Computed values

MgZn2O3 (Cc), (010) surface | RPBE | E_ads(H) from RPBE: 0.22 eV
VTiO₃ (R3c), (112̄0) surface | RPBE | E_ads(H) from RPBE: -0.41 eV | E_ads(O) from RPBE: -1.10 eV | RPBE adsorption energy difference E_ads(H) − E_ads(O): 0.70 eV
Au₅Co₄ (I4/mmm), (301) surface | RPBE | E_ads(H) from RPBE: -0.13 eV | DFT-RPBE OH adsorption energy: 0.46 eV | relative adsorption energy Ead(H) − Ead(OH) at the RPBE level: -0.58 eV